DFT results

At the r²SCAN's bands fitted to HSE06's (with spin-orbit coupling) level, Pb4SnTeS4 (R3m) shows a band gap used in the calculation (HSE06 with spin-orbit coupling) of 0.09 eV.

At the a learned potential, harmonic, on a structure that the potential relaxed and DFT didn't level, Al1 Ge1 Ta1 (Fdd2) shows a MLIP-predicted lowest ω_opt(Γ) (< 0 if imaginary) of 91 cm^-1, an ω_max(Γ) (MLIP, no LO-TO splitting) of 373 cm^-1, a lowest cell-doubling zone-boundary phonon frequency (MLIP, imaginary modes shown as negative) of 66 cm^-1, a frequency of the most unstable phonon mode with a machine-learned interatomic potential (negative, or 0 if all modes are stable) of 0 cm^-1, a highest phonon frequency from a machine-learned interatomic potential of 373 cm^-1 and a mean phonon frequency ⟨ω⟩ (MLIP) of 200 cm^-1.

According to r²SCAN+rVV10 shifted to the HSE06 gap, Co1 Rb2 Se2 (Ibam) has a threshold energy for direct absorption of 1 per micrometer of 3.44 eV, a theoretical E_onset − Eg of 0.12 eV, a threshold energy for direct absorption of 10 per micrometer of 3.44 eV, a direct optical absorption coefficient α at λ = 589 nm of 0.00 per μm and a photovoltaic efficiency limit of a 0.5 μm film from direct optical transitions of 1.5 %.

At the DFT (r2SCAN) level, the (112) surface of ZrMnSi (Pnma) shows a work function Φ of 4.13 eV.

At the DFT (r2SCAN) level, In4 Ir1 Y5 (P4/mmm) shows a per-atom electron population of the occupied In(5p) states of 2.3 and a centre of gravity of the occupied In 5p states with respect to the Fermi energy of -2.20 eV.

According to DFT (r2SCAN), Ca1 Ga3 La1 O7 (P21) has an upper limit of the energy barrier to polarisation reversal of 63.4 meV atom⁻¹, an upper bound on the polar well depth of 63.4 meV atom⁻¹ and an excess energy of the non-polar reference phase over the polar crystal of 63.4 meV atom⁻¹.

According to r²SCAN with hybrid band edges, amorphous Tm0.7Sc0.3O0.91N0.39 on GaN (remark: a learned potential made the glass; this method failed a lab check: barrier for electrons; 4f levels left out) has a ΔEc (Tm0.7Sc0.3O0.91N0.39 minus GaN) of 1.218 eV.

At the r²SCAN+rVV10 level, As7 F48 N8 O16 Pt1 (P-1) (remark: the magnetic order is undecided) shows a total magnetic moment per atom of 0.01 μB per atom.